DFT results

* ScNbCo (C2/m): r²SCAN interband part of Im ε(ω) at a photon energy of 0.5 eV 75, interband part of Im ε(ω) at a photon energy of 0.75 eV 49, interband part of Im ε(ω) at a photon energy of 1 eV 37, interband part of Im ε(ω) at a photon energy of 1.25 eV 31, interband part of Im ε(ω) at a photon energy of 1.5 eV 27, interband part of Im ε(ω) at a photon energy of 2 eV 25
* Ag₂Zn₄Al₃ intermetallic (C2/m, #12): r²SCAN interband part of Im ε(ω) at a photon energy of 0.5 eV 124, interband part of Im ε(ω) at a photon energy of 0.75 eV 78, interband part of Im ε(ω) at a photon energy of 1 eV 70, interband part of Im ε(ω) at a photon energy of 1.25 eV 59, interband part of Im ε(ω) at a photon energy of 1.5 eV 49, interband part of Im ε(ω) at a photon energy of 2 eV 31
* Mg2Ag6Zn3 (C2/m): r²SCAN interband part of Im ε(ω) at a photon energy of 3 eV 7.8, interband part of Im ε(ω) at a photon energy of 5 eV 2.7
* Sc₄Ir₂Cu₃ intermetallic (P3̄m1, #164): r²SCAN interband part of Im ε(ω) at a photon energy of 3 eV 12, interband part of Im ε(ω) at a photon energy of 5 eV 12
* Y₃Mg₃Pt₂Au intermetallic (P6̄2m, #189): r²SCAN interband part of Im ε(ω) at a photon energy of 3 eV 8.2, interband part of Im ε(ω) at a photon energy of 5 eV 5.2
* LaSc2Ge4 (Immm): r²SCAN interband part of Im ε(ω) at a photon energy of 0.5 eV 63, interband part of Im ε(ω) at a photon energy of 0.75 eV 49, interband part of Im ε(ω) at a photon energy of 1 eV 28, interband part of Im ε(ω) at a photon energy of 1.25 eV 18, interband part of Im ε(ω) at a photon energy of 1.5 eV 17, interband part of Im ε(ω) at a photon energy of 2 eV 16
* Mg₂Zn₁₆Ga intermetallic (R3m, #160): r²SCAN interband part of Im ε(ω) at a photon energy of 3 eV 11, interband part of Im ε(ω) at a photon energy of 5 eV 2.0
* HfNb₂Ge₂ (hafnium niobium germanide) (P4/mbm, #127): r²SCAN interband part of Im ε(ω) at a photon energy of 3 eV 16, interband part of Im ε(ω) at a photon energy of 5 eV 12
* SrPd₂CuGa₄ intermetallic (R3̄m, #166): r²SCAN interband part of Im ε(ω) at a photon energy of 3 eV 7.9, interband part of Im ε(ω) at a photon energy of 5 eV 6.0
* LaMg₄Si₂ (lanthanum magnesium silicide) (P4₂/mnm, #136): r²SCAN interband part of Im ε(ω) at a photon energy of 0.5 eV 46, interband part of Im ε(ω) at a photon energy of 0.75 eV 36, interband part of Im ε(ω) at a photon energy of 1 eV 32, interband part of Im ε(ω) at a photon energy of 1.25 eV 26, interband part of Im ε(ω) at a photon energy of 1.5 eV 20, interband part of Im ε(ω) at a photon energy of 2 eV 21
* EuAu₅ intermetallic (P6/mmm, #191): r²SCAN interband part of Im ε(ω) at a photon energy of 0.5 eV 78, interband part of Im ε(ω) at a photon energy of 0.75 eV 39, interband part of Im ε(ω) at a photon energy of 1 eV 19, interband part of Im ε(ω) at a photon energy of 1.25 eV 12, interband part of Im ε(ω) at a photon energy of 1.5 eV 9.4, interband part of Im ε(ω) at a photon energy of 2 eV 10
* LaNi2Ir (R-3m): r²SCAN interband part of Im ε(ω) at a photon energy of 3 eV 16, interband part of Im ε(ω) at a photon energy of 5 eV 7.2
* YSc2NiCu2Al3 (Amm2): r²SCAN interband part of Im ε(ω) at a photon energy of 3 eV 11, interband part of Im ε(ω) at a photon energy of 5 eV 8.0
* Y₂IrCu intermetallic (P2₁/m, #11): r²SCAN interband part of Im ε(ω) at a photon energy of 3 eV 12, interband part of Im ε(ω) at a photon energy of 5 eV 6.0
* YCu₂GaAl intermetallic (P4/nmm, #129): r²SCAN interband part of Im ε(ω) at a photon energy of 0.5 eV 53, interband part of Im ε(ω) at a photon energy of 0.75 eV 35, interband part of Im ε(ω) at a photon energy of 1 eV 24, interband part of Im ε(ω) at a photon energy of 1.25 eV 22, interband part of Im ε(ω) at a photon energy of 1.5 eV 19, interband part of Im ε(ω) at a photon energy of 2 eV 7.1
* Ti₄Fe₃Pd intermetallic (P4/mmm, #123): r²SCAN interband part of Im ε(ω) at a photon energy of 3 eV 18, interband part of Im ε(ω) at a photon energy of 5 eV 10
* plutonium ditelluride (P4/nmm, #129): r²SCAN+rVV10 interband part of Im ε(ω) at a photon energy of 3 eV 6.7, interband part of Im ε(ω) at a photon energy of 5 eV 11
* La2MgPd3Ga4 (P-4m2): r²SCAN interband part of Im ε(ω) at a photon energy of 3 eV 7.6, interband part of Im ε(ω) at a photon energy of 5 eV 6.3
* Sr2AgAu (Pmc21): r²SCAN interband part of Im ε(ω) at a photon energy of 3 eV 5.1, interband part of Im ε(ω) at a photon energy of 5 eV 3.6
* K₃NaOs₂O₉ (potassium sodium osmium oxide) (P6₃/mmc, #194): r²SCAN interband part of Im ε(ω) at a photon energy of 3 eV 3.3, interband part of Im ε(ω) at a photon energy of 5 eV 2.4
* Y₈BTe₄Se₃ (R3̄m, #166): r²SCAN+rVV10 interband part of Im ε(ω) at a photon energy of 3 eV 4.0, interband part of Im ε(ω) at a photon energy of 5 eV 9.0
* ScHfFe4 (F-43m): r²SCAN interband part of Im ε(ω) at a photon energy of 0.5 eV 34, interband part of Im ε(ω) at a photon energy of 0.75 eV 46, interband part of Im ε(ω) at a photon energy of 1 eV 56, interband part of Im ε(ω) at a photon energy of 1.25 eV 33, interband part of Im ε(ω) at a photon energy of 1.5 eV 30, interband part of Im ε(ω) at a photon energy of 2 eV 31
* Sc₄NBrCl₄ (C2/m, #12): r²SCAN interband part of Im ε(ω) at a photon energy of 3 eV 3.3, interband part of Im ε(ω) at a photon energy of 5 eV 1.2
* Ti₂Ta₄W₃ intermetallic (P3̄m1, #164): r²SCAN interband part of Im ε(ω) at a photon energy of 0.5 eV 145, interband part of Im ε(ω) at a photon energy of 0.75 eV 87, interband part of Im ε(ω) at a photon energy of 1 eV 35, interband part of Im ε(ω) at a photon energy of 1.25 eV 17, interband part of Im ε(ω) at a photon energy of 1.5 eV 12, interband part of Im ε(ω) at a photon energy of 2 eV 15